{"formula": "Eu4CmS5", "sg": "I4/mmm", "xc": "DFT-r2SCAN", "SOC-corrected formation energy [eV/atom]": -2.378, "D(E_F) with spin-orbit interaction [per eV per atom]": 0.37}